DFT results

Within PBE0, the Ge–Zn complex (Ge_Al–Zn_Al) in α-Al₂O₃ [R3̄c, No. 167] (remark: some electrons of Ge_Al–Zn_Al(-4) may be the host's own; Ge_Al–Zn_Al(-4) may not be converged) is found to have a metastable ε(-3/-4) − Ev of 8.44 eV.